AMSET without the carriers' screening of phonons (r2SCAN's bands fitted to HSE06's, with spin-orbit coupling) gives α-dibismuth tritelluride a Seebeck coefficient with 10¹⁹ holes per cm³ at 600 K by AMSET of 24 μV/K, a rate at which polar phonons scatter holes in the pure crystal at 600 K of 104.4 per ps and a share of polar phonons in the pure crystal's scattering of holes at 600 K of 80 %.